Calculated properties

We ran MACE-MPA-0+D3(BJ) (machine-learned potential) on SmSeO3Cl in Pnma and found that its cell volume (24 atoms) is 461.8 Å³. When NaRhSi2O6 in C2/c is calculated with r²SCAN, the cell volume V is 429.2 Å³ and the number of atoms in the cell is 40. When VGe<sub>2</sub> (vanadium germanide) in I4/mmm is calculated with LDA, the cell volume V (Z = 2) is 83.68 Å³ and the volume per atom is 13.95 Å³. We ran PBEsol on YSc<sub>2</sub>Ga<sub>3</sub>N<sub>6</sub> (yttrium scandium gallium nitride) in P-3m1 and found that its unit cell volume (Z = 1) is 129.6 Å³. When Sr<sub>2</sub>CN<sub>2</sub>F<sub>2</sub> in P-3m1 is calculated with PET-MAD-S 1.6 (machine-learned potential), the volume of the conventional unit cell (Z = 1) is 118.0 Å³ and the volume per atom is 16.86 Å³. When rhombohedral KNbO3 in R3m is calculated with r²SCAN, the unit cell volume (hexagonal axes) is 195.2 Å³ and the number of formula units Z is 3. We ran MACE-MPA-0 (machine-learned potential) on Ba<sub>3</sub>CdSn<sub>4</sub>O<sub>12</sub> (barium cadmium tin oxide) in Pmm2 and found that its unit cell volume is 284.8 Å³ and its number of formula units Z is 1. When Ho<sub>4</sub>AlSe<sub>2</sub> (holmium aluminum selenide) in Cmcm is calculated with r2SCAN+rVV10, the conventional cell volume is 712.3 Å³ and the number of atoms in the cell is 28. We ran r²SCAN on NaGeN in P63mc and found that its unit-cell volume (Z = 2) is 84.54 Å³ and its volume per atom is 14.09 Å³. We ran PBEsol+U on MgZnO2 in P-6m2 and found that its volume of the conventional unit cell is 42.30 Å³ and its number of formula units Z is 1. When PbMgSe2 in Pmmn is calculated with r2SCAN+rVV10, the unit cell volume is 230.6 Å³ and the number of formula units Z is 2. When Ta<sub>2</sub>Nb<sub>2</sub>CuAgAl<sub>10</sub> in I4/mmm is calculated with PET-MAD-S 1.6 (machine-learned potential), the volume of the conventional unit cell is 505.1 Å³, the number of atoms in the cell is 32 and the volume per atom is 15.79 Å³. When the Mg-Ta-Ru-Cu compound MgTaRuCu in P4/nmm is calculated with r²SCAN, the conventional cell volume (Z = 2) is 124.5 Å³. When NaTc<sub>3</sub>As<sub>2</sub> (sodium technetium arsenide) in C2/m is calculated with r²SCAN, the cell volume V is 435.1 Å³ and the number of formula units Z is 4. When the Y-Sc-Sn compound YScSn<sub>2</sub> in Amm2 is calculated with MS-B86bl, the cell volume is 206.3 Å³ and the number of atoms in the cell is 8. When defect stannite ZnIn<sub>2</sub>Se<sub>4</sub> is calculated with PBE, the unit cell volume is 396.3 Å³ and the number of formula units Z is 2. We ran r2SCAN+U+rVV10 on Co<sub>6</sub>Ta<sub>2</sub>Mo<sub>2</sub>O<sub>17</sub> (cobalt tantalum molybdenum oxide) in R32 and found that its unit cell volume (hexagonal axes, 81 atoms) is 982.5 Å³. When Hf2CSi in Pmmn is calculated with PET-OMat-S (machine-learned potential), the unit cell volume (8 atoms) is 126.0 Å³. We ran PBEsol on HfNb5 in C2/m and found that its volume of the unit cell is 217.1 Å³ and its number of formula units Z is 2. We ran PBEsol on Na<sub>2</sub>LaSbTeS<sub>3</sub> in Pm and found that its unit cell volume is 205.2 Å³ and its number of formula units Z is 1. When the Ta-W-Ti compound Ta<sub>2</sub>W<sub>3</sub>Ti<sub>2</sub> in R-3m is calculated with PET-OMat-S (machine-learned potential), the unit cell volume (hexagonal axes) is 352.1 Å³ and the number of atoms in the cell is 21. We ran PBEsol on HgMg<sub>2</sub>S<sub>2</sub>Se in R3m and found that its cell volume V (hexagonal axes) is 442.4 Å³ and its number of atoms in the cell is 18. We ran B3LYP on NaAl11O17 in P63/mmc and found that its cell volume (Z = 2) is 620.6 Å³. We ran SevenNet-0 (machine-learned potential) on LiAg<sub>3</sub>Ge<sub>2</sub>O<sub>6</sub> in P2<sub>1</sub> and found that its unit-cell volume is 339.3 Å³, its number of atoms in the cell is 24 and its volume per atom is 14.14 Å³.